[r2SCAN+rVV10] SbOF3 (space group P-1), (001) face, outermost layer F, subsurface F, from the bulk band edges: surface ionization energy = 10.21 eV
[DFT (r2SCAN)] Cu2ZnGa2S5 (space group Cm), (010) biaxial strain, ε = -1.2%: unit-cell parameter a = 19.26 angstrom, lattice constant b = 3.780 angstrom, lattice constant c = 5.290 angstrom, theoretical density = 4.414 g/cm^3, average nearest-neighbor distance ⟨dNN⟩ = 2.263 angstrom, shortest Ga–neighbor distance in the first coordination shell = 2.244 angstrom
[r2SCAN+U] BaCr2(P2O7)2 (space group P-1): 2p orbital population per O atom (occupied states) = 5.0, DOS-weighted average of E − E_VBM over occupied O 2p states = -3.60 eV
[DFT (r2SCAN)] TiVCr (space group Imma): V/N = 14.0 Å³ per atom
[r2SCAN+U] Co2B2O5 (space group P-1), (10-2) face, outermost layer O, subsurface O and Co2B2O: Δz of surface O (positive away from the slab center) = -0.14 angstrom
[r2SCAN+SOC] C10H16O10Zn (space group P-1), valence-band holes (remark: The holes are so heavy that they may hop rather than move in bands, which the calculation assumes): Seebeck coefficient S at T = 600 K and doping concentration 1e+18 cm⁻³ = 727 μV K⁻¹, Seebeck coefficient S at T = 600 K and doping concentration 1e+19 cm⁻³ = 528 μV K⁻¹, Seebeck coefficient S at T = 600 K and doping concentration 1e+20 cm⁻³ = 330 μV K⁻¹, Seebeck coefficient S at T = 600 K and doping concentration 1e+21 cm⁻³ = 126 μV K⁻¹
[DFT (r2SCAN)] PrCdTl (space group P6_3/mmc): shear modulus = 34.6 GPa, tensile modulus = 86.5 GPa, Poisson's ratio σ = 0.25, theoretical density = 9.27 g/cm^3, K = 55.2 GPa, universal anisotropy index A^U = 0.59
[DFT (r2SCAN)] ZrNiAl2 (space group Pnma): Ni quadrupolar coupling magnitude = 17.5 MHz, max. NQR freq. (Ni) = 8.80 MHz, zz component of the Al electric-field-gradient tensor in its principal axis system = 1.44 ×10²¹ V/m², electric field gradient asymmetry η at the aluminum nucleus = 0.47, Al quadrupolar coupling magnitude = 5.12 MHz, max. NQR freq. (Al) = 1.48 MHz
[hybrid DFT (HSE06)] W2Pt4Ni3, (100) film, about 8 Å thick (on the ordered crystal's own axes), with Pd for the outermost Ni: N(E) within ~0.2 eV of EF = 0.444 states/eV per atom
[DFT (r2SCAN)] NiMnPdS4 (space group Imma): shear modulus = 32.1 GPa, tensile modulus = 86.9 GPa, Poisson's ratio σ = 0.35, theoretical density = 4.96 g/cm^3, K = 98.0 GPa, universal anisotropy index A^U = 0.07
[r2SCAN+rVV10] C9H7BrN2O (space group P2_1/c): Br quadrupolar coupling magnitude = 553 MHz, max. NQR freq. (Br) = 277 MHz
[hybrid DFT (HSE06)] ordered Mg0.5Cd0.25Hg0.25Se (space group I-4): minimum optical phonon frequency ω_min at the Γ point (imaginary modes negative) = 42.34 cm⁻¹
[r2SCAN+SOC] ordered Zr1.5Ti0.5InC (space group P3m1): V/N = 17.6 Å³ per atom
[LAK] ScNbPd6 (space group P4/mmm), neutral Nb_Sc defect, supercell size: 32 atoms: N(E) within ~0.4 eV of EF = 0.681 states/eV per atom
[DFT (r2SCAN)] Ba4CaIr3O12 (space group C2/m): zz component of the Ca electric-field-gradient tensor in its principal axis system = -0.30 ×10²¹ V/m², electric field gradient asymmetry η at the calcium nucleus = 0.40, Ca quadrupolar coupling magnitude = 0.299 MHz, max. NQR freq. (Ca) = 0.063 MHz
[r2SCAN+SOC] RbMnTe2 (space group I-4m2): magnetocrystalline anisotropy constant = -1.08 MJ/m³, anisotropy energy E_ani = -0.93 meV per magnetic atom, spin contribution to the magnetization = 0.34 T
[DFT (r2SCAN)] La2MgAu4Sn3 (space group P-4m2): imaginary part of the interband dielectric function at 3 eV = 13, imaginary part of the interband dielectric function at 5 eV = 7.0
[r2SCAN+rVV10] Fddd TiGe2(111) on I-42m Ag2ZnSnS4(110) (remark: this method failed a lab check: work of separation): work of separation = 0.76 J/m2
[DFT (r2SCAN)] Sr2Mg4Zn3Ga (space group P-4m2): reflectance at 450 nm = 57 %, reflectance at 550 nm = 70 %, reflectance at 633 nm = 77 %, reflectance at 650 nm = 76 %
[r2SCAN+rVV10] β-TeI, T = 300 K: median heat-carrier speed in the most thermally conductive direction = 1.1 km/s, median τ of heat-carrying phonons along the κ_max direction = 5.6 ps
[r2SCAN+rVV10] BaSr3Bi2O (space group I4mm): ⟨V_Bader⟩(Ba) = 31.3 Å^3, ⟨V_Bader⟩(Sr) = 20.5 Å^3, ⟨V_Bader⟩(Bi) = 58.9 Å^3, ⟨V_Bader⟩(O) = 17.9 Å^3
[DFT (r2SCAN)] Lu4N2S3 (space group C2/m): conduction-band density-of-states effective mass = 2.2 m_0, Nc at 300 K = 8.3e+19 cm⁻³, energy difference between the first and second conduction bands = 1.10 eV, effective hole mass = 0.70 m_0, density-of-states mass md* for holes = 1.1 m_0, 300 K effective density of valence-band states NV = 2.9e+19 cm⁻³
[r2SCAN with spin-orbit coupling] GeBi2Po2Te2 (space group R-3m): E_inv (r2SCAN, negative for inverted bands) = -0.25 eV
[DFT (r2SCAN)] CePrN2 (space group R-3m): 2p orbital population per N atom (occupied states) = 4.0, nitrogen 2p band centre (filled states only, Fermi level at zero) = -2.70 eV
[DFT (r2SCAN)] Sc3RhIn2 (space group Cmmm): abs. cross section per particle volume (small sphere in water, 400–700 nm) = 15 μm²/μm³, abs. cross section per particle volume (small sphere in water, 700–1350 nm) = 6.6 μm²/μm³
[MACE-MPA-0 (machine-learned potential)] Mn2ZnC (space group R3m): minimum optical phonon frequency ω_min at the Γ point (imaginary modes negative) = 106.2 cm⁻¹
[PBEsol+DMFT] Hf2Zr2TiS10 (space group R3m): largest screened d-shell local moment in the paramagnetic phase = 0.148 μB, largest instantaneous d-electron local moment = 1.421 μB, quasiparticle mass enhancement = 1.090
[DFT (r2SCAN)] GeRuO3 (space group R-3): ΔHf = -1.09 eV per atom
[DFT (r2SCAN)] Ba2AlOsO6 (space group Fm-3m): VB1–VB2 splitting in the spin channel of the VBM = 0.39 eV
[DFT (r2SCAN)] AgCrTiS4 (space group I2_12_12_1): ΔHf = -1.06 eV per atom
[DFT (r2SCAN)] ordered Zr2In0.5Al0.5C (space group P-6m2): ωp = 3.81 eV, √⟨v_F²⟩ = 5.98 ×10⁵ m/s, bulk resistivity × electron mean free path = 20.8 ×10⁻¹⁶ Ω m², minimum plasma energy ħω_p = 1.70 eV, maximum plasma frequency = 4.51 eV, resistivity scaling figure of merit ρλ for the best axis = 15.3 ×10⁻¹⁶ Ω m²
[r2SCAN+rVV10] La2RuSe (space group P4mm): position of the reflectivity dip = 460 nm, reflectance at the dip = 28 %